r²SCAN run on Bi-substituted AuSn₂ (8 of 16 Sn sites) finished: reaction volume change ΔV/V0 (elements → compound) = -1.51 %, formation enthalpy = -0.0967 eV/atom, signed distance to the convex hull of competing phases (negative if stable) = 0.0318 eV/atom
r²SCAN run on Pd-substituted CuGa₂ (1 of 7 Cu sites) finished: reaction volume change ΔV/V0 (elements → compound) = -8.40 %, formation enthalpy = -0.133 eV/atom, signed distance to the convex hull of competing phases (negative if stable) = 0.00075 eV/atom
r²SCAN run on pure Pd₃Ga₇ finished: reaction volume change ΔV/V0 (elements → compound) = -5.59 %, formation enthalpy = -406.5 kJ/mol, signed distance to the convex hull of competing phases (negative if stable) = -21.9 kJ/mol, modulus of elasticity = 137.200 GPa, bulk modulus (K) = 108.8 GPa, shear modulus (μ) = 53.2 GPa
r²SCAN run on Ag₃Sn co-doped with Au (9 of 18 Ag sites) and Pb (1 of 6 Sn sites) finished: reaction volume change ΔV/V0 (elements → compound) = -4.51 %, formation enthalpy = -0.0512 eV/atom, signed distance to the convex hull of competing phases (negative if stable) = 0.037 eV/atom